Calculated properties

tetragonal Ca-Pd-Zn compound CaPd2Zn2 [I4/mmm, no. 139] | DFT-r2SCAN | interband part of Im ε(ω) at a photon energy of 3 eV 7.3 | interband part of Im ε(ω) at a photon energy of 5 eV 4.3